{"formula": "tetragonal BaFe2ZrO6", "sg": "P4/mmm", "xc": "PET-OMat-S (machine-learned potential)", "cell volume V (10 atoms) [Å³]": 120.8}
{"formula": "monoclinic FeNb2Te6", "sg": "C2/m", "xc": "rVV10", "unit cell volume (18 atoms) [Å³]": 502.4}
{"formula": "rhombohedral SbGa3P3As", "sg": "R3m", "xc": "GFN1-xTB (tight binding)", "cell volume V (hexagonal axes) [Å³]": 576.0, "number of atoms in the cell": 24, "volume per atom [Å³]": 24.00}
{"formula": "CaPtSi", "sg": "Pnma", "xc": "r²SCAN", "cell volume V (Z = 4) [Å³]": 223.4}
{"formula": "Cs2Sr2PAs", "sg": "P4mm", "xc": "PBEsol", "volume of the conventional unit cell [Å³]": 232.2, "number of formula units Z": 1}
{"formula": "monoclinic In3BP4", "sg": "Pm", "xc": "PBE", "unit cell volume [Å³]": 177.3, "number of formula units Z": 1}
{"formula": "rhombohedral Cu2OSe", "sg": "R-3m", "xc": "PBE", "conventional cell volume (hexagonal axes, 12 atoms) [Å³]": 154.7}
{"formula": "cubic MnRh", "sg": "Pm-3m", "xc": "PBEsol", "volume of the conventional unit cell (2 atoms) [Å³]": 26.92, "volume per atom [Å³]": 13.46}